compound; space group; theory; result
Ba3TlBr; P2_1/m; r²SCAN+rVV10; "phonon free energy at 50 K 9 meV/atom; phonon free energy at 100 K -3 meV/atom; phonon free energy at 200 K -43 meV/atom; phonon free energy at 298 K -95 meV/atom; phonon free energy at 600 K -300 meV/atom; phonon free energy at 1000 K -632 meV/atom"
Cu2FeAlO4; P-3m1; r²SCAN+U; "phonon free energy at 50 K 68 meV/atom; phonon free energy at 100 K 67 meV/atom; phonon free energy at 200 K 58 meV/atom; phonon free energy at 298 K 42 meV/atom; phonon free energy at 600 K -43 meV/atom; phonon free energy at 1000 K -211 meV/atom"
Mg2HgZnSe4; I-42m; r²SCAN+rVV10; "phonon free energy at 50 K 29 meV/atom; phonon free energy at 100 K 23 meV/atom; phonon free energy at 200 K 0.0 meV/atom; phonon free energy at 298 K -34 meV/atom; phonon free energy at 600 K -181 meV/atom; phonon free energy at 1000 K -435 meV/atom"
GdCuO3; R-3c; r2SCAN; "phonon free energy at 50 K 58 meV/atom; phonon free energy at 100 K 56 meV/atom; phonon free energy at 200 K 45 meV/atom; phonon free energy at 298 K 25 meV/atom; phonon free energy at 600 K -72 meV/atom; phonon free energy at 1000 K -256 meV/atom"
LiNb3O8; Cm; r2SCAN; "phonon free energy at 50 K 69 meV/atom; phonon free energy at 100 K 68 meV/atom; phonon free energy at 200 K 58 meV/atom; phonon free energy at 298 K 42 meV/atom; phonon free energy at 600 K -44 meV/atom; phonon free energy at 1000 K -213 meV/atom"
Ca5Ta4O15; P-3c1; r2SCAN; "phonon free energy at 50 K 64 meV/atom; phonon free energy at 100 K 63 meV/atom; phonon free energy at 200 K 53 meV/atom; phonon free energy at 298 K 36 meV/atom; phonon free energy at 600 K -53 meV/atom; phonon free energy at 1000 K -227 meV/atom"
Ca10V3O12(PO4)3F2; P-6; r2SCAN; "phonon free energy at 50 K 74 meV/atom; phonon free energy at 100 K 73 meV/atom; phonon free energy at 200 K 63 meV/atom; phonon free energy at 298 K 46 meV/atom; phonon free energy at 600 K -40 meV/atom; phonon free energy at 1000 K -208 meV/atom"
Ta2Ni3S8; Pbam; r2SCAN; "phonon free energy at 50 K 47 meV/atom; phonon free energy at 100 K 45 meV/atom; phonon free energy at 200 K 33 meV/atom; phonon free energy at 298 K 12 meV/atom; phonon free energy at 600 K -92 meV/atom; phonon free energy at 1000 K -289 meV/atom"
Mg4HgS5; R3m; r2SCAN; "phonon free energy at 50 K 41 meV/atom; phonon free energy at 100 K 38 meV/atom; phonon free energy at 200 K 22 meV/atom; phonon free energy at 600 K -123 meV/atom; phonon free energy at 1000 K -340 meV/atom"
ZnSnAsP; I2_12_12_1; r2SCAN; "phonon free energy at 50 K 34 meV/atom; phonon free energy at 100 K 30 meV/atom; phonon free energy at 200 K 12 meV/atom; phonon free energy at 298 K -17 meV/atom; phonon free energy at 600 K -148 meV/atom; phonon free energy at 1000 K -380 meV/atom"
SrNi2P4; Fddd; r2SCAN; "phonon free energy at 50 K 45 meV/atom; phonon free energy at 100 K 43 meV/atom; phonon free energy at 200 K 30 meV/atom; phonon free energy at 298 K 7 meV/atom; phonon free energy at 600 K -102 meV/atom; phonon free energy at 1000 K -305 meV/atom"
α-FeSO4; -; r²SCAN+U; "phonon free energy at 50 K 92 meV/atom; phonon free energy at 100 K 90 meV/atom; phonon free energy at 200 K 82 meV/atom; phonon free energy at 298 K 68 meV/atom; phonon free energy at 600 K -7 meV/atom; phonon free energy at 1000 K -158 meV/atom"